Simulation summary

PET-OMat-S (machine-learned potential) predicts that AuInSeTe in R3m has a volume of the unit cell (hexagonal axes) of 385.1 Å³, a number of atoms in the cell of 12 and a volume per atom of 32.10 Å³.
r2SCAN meta-GGA predicts that silicon in Cmcm has a volume of the unit cell (8 atoms) of 161.8 Å³.
HSE06 hybrid DFT predicts that Pb4 Sr1 Y1 in I-4m2 has a volume of the unit cell of 401.1 Å³ and a number of atoms in the cell of 12.
GFN1-xTB (tight binding) gives Al1 As3 Ga2 In3 P3 in P31c a volume of the unit cell of 577.5 Å³, a number of formula units Z of 2 and a volume per atom of 24.06 Å³.
r2SCAN meta-GGA predicts that PbTi2SiO8 in P3m1 has a volume of the unit cell of 290.0 Å³, a number of atoms in the cell of 12 and a volume per atom of 24.17 Å³.
r2SCAN meta-GGA predicts that Nd2Zn5Ge3 in P4mm has a volume of the unit cell (10 atoms) of 188.4 Å³.
PET-OMAD-S (machine-learned potential) gives Hg1 K1 Rb1 Sb1 in P-6m2 a volume of the unit cell (Z = 2) of 291.4 Å³.
PET-MAD-S 1.6 (machine-learned potential) gives Ag2 Ga1 Sb1 Te4 in Aem2 a volume of the unit cell (32 atoms) of 1092 Å³.
MACE-MPA-0 (machine-learned potential) gives cobalt(II) selenide in P6_3/mmc a volume of the unit cell (4 atoms) of 60.04 Å³.
MS1 gives Ba1 N2 Sr1 Zn1 in I4mm a volume of the unit cell (10 atoms) of 210.0 Å³ and a volume per atom of 21.00 Å³.
GGA-PBEsol predicts that Bi1 Ti1 Zr1 in I4/mmm has a volume of the unit cell (12 atoms) of 258.6 Å³ and a volume per atom of 21.55 Å³.
r2SCAN meta-GGA gives Sr3Ir8Ge7Si in P4mm a volume of the unit cell (Z = 1) of 368.6 Å³ and a volume per atom of 19.40 Å³.
MACE-MPA-0 (machine-learned potential) predicts that As1 Bi1 La6 P4 in C2/m has a volume of the unit cell of 706.6 Å³ and a number of formula units Z of 2.
GGA-PBE gives Al2InGaO6 in P-6m2 a volume of the unit cell (10 atoms) of 113.5 Å³.
rev-vdW-DF2 gives S9 Ta1 Te1 W4 in R3m a volume of the unit cell (hexagonal axes, 45 atoms) of 844.8 Å³.
GGA-PBEsol predicts that Ag1 Ni1 Rh1 Ti3 in Amm2 has a volume of the unit cell of 176.1 Å³, a number of formula units Z of 2 and a volume per atom of 14.68 Å³.
DFT-LDA predicts that Al1 As4 Ga2 In1 in C2/m has a volume of the unit cell of 309.5 Å³ and a number of atoms in the cell of 16.
r2SCAN+rVV10 gives Al4 Cd1 Li2 Te8 in C2 a volume of the unit cell of 929.4 Å³, a number of formula units Z of 2 and a volume per atom of 30.98 Å³.
r2SCAN meta-GGA gives La4RuCu in C2/c a volume of the unit cell (24 atoms) of 680.6 Å³ and a volume per atom of 28.36 Å³.
BEEF-vdW predicts that Hg1 K1 Rb1 Te1 in I-4m2 has a volume of the unit cell (8 atoms) of 329.9 Å³ and a volume per atom of 41.24 Å³.
rev-vdW-DF2 predicts that TaPt2S3Se3 in Cm has a volume of the unit cell of 366.3 Å³ and a number of formula units Z of 2.
GGA-PBEsol gives B2 Fe1 Ni1 in Pmn2_1 a volume of the unit cell (Z = 2) of 61.51 Å³.
GGA-PBE gives Al1 Ga1 In2 N4 in Pm a volume of the unit cell of 107.7 Å³, a number of formula units Z of 1 and a volume per atom of 13.47 Å³.
GGA-PBEsol gives MgS in P63mc a volume of the unit cell (Z = 8) of 361.0 Å³ and a volume per atom of 22.57 Å³.
r2SCAN+rVV10 gives Cu1 N2 Nb1 in C2/m a volume of the unit cell (Z = 4) of 196.8 Å³ and a volume per atom of 12.30 Å³.
HSE06+D3 gives Ge1 K1 P1 in R3m a volume of the unit cell (hexagonal axes, Z = 3) of 214.4 Å³.
GGA-PBEsol predicts that MoO3·H2O in P21 has a volume of the unit cell of 147.4 Å³ and a number of atoms in the cell of 14.
GGA-PBEsol predicts that Cd3 In2 Pt3 in Pmm2 has a volume of the unit cell of 143.5 Å³, a number of formula units Z of 1 and a volume per atom of 17.94 Å³.
PET-OMAD-S (machine-learned potential) predicts that pyrargyrite (Ag3SbS3) in R3c has a volume of the unit cell (hexagonal axes, Z = 6) of 893.7 Å³.
PET-OMat-S (machine-learned potential) predicts that In2GaAlP4 in I-4 has a volume of the unit cell of 374.8 Å³ and a number of formula units Z of 2.
rMS-RPBEl predicts that fluorite-type purple plague has a volume of the unit cell of 219.6 Å³, a number of atoms in the cell of 12 and a volume per atom of 18.30 Å³.
r2SCAN+D3(BJ) predicts that C20H8S2 in P21/c has a volume of the unit cell of 629.5 Å³ and a number of atoms in the cell of 60.